First-principles data

Au2ThBaSb2 (#187) | PBEsol | ΔH_f: -0.92 eV per atom
TaPb2LaO6 (#148) | SevenNet-l3i5+D3(BJ) (machine-learned potential) | ΔH_f: -2.37 eV per atom